- MgCd3Zn2Te6 [P3m1]: PBEsol unit cell volume 383.5 Å³, number of atoms in the cell 12, volume per atom 31.96 Å³
- W3PoTe12O48 [P-1]: r2SCANh conventional cell volume (Z = 1) 747.5 Å³